| Compound | Space group | Theory | Remark | Result |
|---|---|---|---|---|
| ordered CaSn$_{0.5}$Ge$_{0.5}$Te$_2$ | P2/m, monoclinic | r2SCAN+rVV10 | has imaginary modes | most imaginary phonon frequency -19 cm-1; highest phonon frequency 222 cm-1; highest longitudinal phonon frequency at gamma 222 cm-1 |
| BaInIrO6 | P312 | r2SCAN meta-GGA | has imaginary modes | most imaginary phonon frequency -110 cm-1 |
| SrLaMnWO$_6$ | I-4, tetragonal | r2SCAN+U | has imaginary modes | most imaginary phonon frequency -115 cm-1; highest phonon frequency 809 cm-1 |
| Ba$_2$IrO$_4$ | I4/mmm, tetragonal | r2SCAN meta-GGA | has imaginary modes | most imaginary phonon frequency -103 cm-1 |
| CaAgIrF$_6$ | P-31c, trigonal | r2SCAN meta-GGA | has imaginary modes | most imaginary phonon frequency -16 cm-1; highest phonon frequency 535 cm-1; highest longitudinal phonon frequency at gamma 535 cm-1 |
| CaAgF$_5$ | P-1, triclinic | r2SCAN meta-GGA | has imaginary modes | most imaginary phonon frequency -38 cm-1; highest phonon frequency 629 cm-1; highest longitudinal phonon frequency at gamma 629 cm-1 |
| CaMgSi$_2$P$_4$ | I-4, tetragonal | r2SCAN meta-GGA | has imaginary modes | most imaginary phonon frequency -51 cm-1; highest phonon frequency 541 cm-1; highest longitudinal phonon frequency at gamma 541 cm-1 |
| Zr6Ru7Al16 | Fm-3m | r2SCAN meta-GGA | has imaginary modes | most imaginary phonon frequency -40 cm-1; highest phonon frequency 394 cm-1 |
| Ti$_7$Sn$_3$O$_{20}$ | Cmmm, orthorhombic | r2SCAN meta-GGA | has imaginary modes | most imaginary phonon frequency -81 cm-1; highest phonon frequency 800 cm-1 |
| Bi$_2$ZnS$_4$ | C2/m, monoclinic | r2SCAN meta-GGA | has imaginary modes | most imaginary phonon frequency -85 cm-1; highest phonon frequency 343 cm-1; highest longitudinal phonon frequency at gamma 343 cm-1 |
| Ba2SrHf2O7 | I4/mmm | r2SCAN meta-GGA | has imaginary modes | most imaginary phonon frequency -96 cm-1; highest phonon frequency 834 cm-1; highest longitudinal phonon frequency at gamma 771 cm-1 |
| Ag$_3$CuS$_2$ | P1, triclinic | r2SCAN meta-GGA | has imaginary modes | most imaginary phonon frequency -10 cm-1; highest phonon frequency 419 cm-1; highest longitudinal phonon frequency at gamma 410 cm-1 |
| ScAl3C3 | P63/mmc | r2SCAN meta-GGA | has imaginary modes | most imaginary phonon frequency -88 cm-1; highest phonon frequency 856 cm-1; highest longitudinal phonon frequency at gamma 856 cm-1 |
| Cs$_3$Bi(PO$_4$)$_2$ | P-3m1, trigonal | r2SCAN meta-GGA | has imaginary modes | most imaginary phonon frequency -33 cm-1; highest phonon frequency 1116 cm-1; highest longitudinal phonon frequency at gamma 1116 cm-1 |
| Ag$_4$RhF$_7$ | F-43m, cubic | r2SCAN meta-GGA | has imaginary modes | most imaginary phonon frequency -54 cm-1; highest phonon frequency 550 cm-1; highest longitudinal phonon frequency at gamma 546 cm-1 |
| Sn$_3$S$_4$ | R-3m, rhombohedral | r2SCAN+rVV10 | has imaginary modes | most imaginary phonon frequency -49 cm-1; highest phonon frequency 287 cm-1 |
| BaNb$_2$F$_{11}$ | Ibam, orthorhombic | r2SCAN meta-GGA | has imaginary modes | most imaginary phonon frequency -58 cm-1 |
| ordered Ba$_{0.8}$Ca$_{0.2}$TiO$_3$ | P4/mmm, tetragonal | r2SCAN meta-GGA | has imaginary modes | most imaginary phonon frequency -197 cm-1; highest phonon frequency 872 cm-1; highest longitudinal phonon frequency at gamma 872 cm-1 |
| Sr$_3$CaSb$_2$S | Immm, orthorhombic | r2SCAN+rVV10 | has imaginary modes | most imaginary phonon frequency -44 cm-1; highest phonon frequency 407 cm-1; highest longitudinal phonon frequency at gamma 407 cm-1 |
| Ca$_2$MnCrN$_4$ | Pmmn, orthorhombic | r2SCAN meta-GGA | has imaginary modes | most imaginary phonon frequency -48 cm-1 |
| rhombohedral BaCeO3 | R-3c | r2SCAN meta-GGA | has imaginary modes | most imaginary phonon frequency -28 cm-1; highest phonon frequency 679 cm-1 |
| C$_8$H$_{16}$CuN$_2$O$_5$ | Pmmn, orthorhombic | r2SCAN+rVV10 | has imaginary modes | most imaginary phonon frequency -118 cm-1; highest phonon frequency 3413 cm-1; highest longitudinal phonon frequency at gamma 3413 cm-1 |
| Sr3SiO5 | I4/mcm | r2SCAN meta-GGA | has imaginary modes | most imaginary phonon frequency -89 cm-1; highest phonon frequency 1007 cm-1; highest longitudinal phonon frequency at gamma 1005 cm-1 |